Calculated properties

## yttrium(III) fluoride [R-3c, No. 167]
r2SCAN results
volume of the unit cell (hexagonal axes): 493.7 Å³
number of formula units Z: 6

## SnO2 [P63/mmc]
PBE results
unit cell volume (12 atoms): 354.4 Å³

## WMo2ReS8 [Pm]
PBE+D3(BJ) results
volume of the unit cell: 204.9 Å³
number of formula units Z: 1

## KMgVCl6 [C2/c, No. 15]
r2SCAN+U+rVV10 results
cell volume (36 atoms): 940.3 Å³

## RbAuSeTe2 [C2/c, No. 15]
PBEsol results
unit-cell volume: 661.7 Å³
number of formula units Z: 4
volume per atom: 33.09 Å³

## FeB-type TiSi [Pnma]
revPBE+D3 results
unit cell volume: 111.7 Å³
number of atoms in the cell: 8

## SiSn [Cm, No. 8]
PBE results
unit cell volume (24 atoms): 675.7 Å³

## AgAu3Hg4S4 [P-1, No. 2]
PET-MAD-S 1.6 (machine-learned potential) results
cell volume V: 297.6 Å³
number of atoms in the cell: 12

## SrPdAuAg [I-4m2, No. 119]
PET-MAD-S 1.6 (machine-learned potential) results
unit cell volume: 165.2 Å³
number of atoms in the cell: 8

## Ni3FeS4 [I-42m, No. 121]
r2SCAN results
cell volume: 247.7 Å³
number of atoms in the cell: 16

## V2IrRh5 [Amm2]
MS-B86bl results
unit-cell volume: 214.9 Å³
number of formula units Z: 2

## RbCuAuCl6 [P1, No. 1]
r2SCAN+U+rVV10 results
unit-cell volume: 245.6 Å³
number of atoms in the cell: 9

## SrLaCdSbO6 [Pc, No. 7]
HSEsol results
unit cell volume (20 atoms): 270.6 Å³

## silicon(IV) oxide [C2/c, No. 15]
BKS (force field) results
remark: doubtful: it relaxed to a cell whose proportions differ from the given one's by over 8%
unit cell volume: 317.2 Å³
number of atoms in the cell: 24
volume per atom: 13.22 Å³

## CaCr7O12 [Im-3]
SevenNet-0 (machine-learned potential) results
volume of the unit cell (40 atoms): 412.0 Å³

## ScAlN2 [P3m1]
r2SCAN results
volume of the unit cell: 49.60 Å³
number of formula units Z: 1